compound	system	functional	mean surface energy γ [J/m2]	E_CBM − E_SS (lowest unoccupied surface state) [eV]	mean direction-averaged surface stress (tensile positive) [N/m]
(1 1 1) half-Heusler PtSnZr surface	Sn termination above Pt and, on the other side, Zr termination above Pt	r2SCAN	1.71	0.45	0.4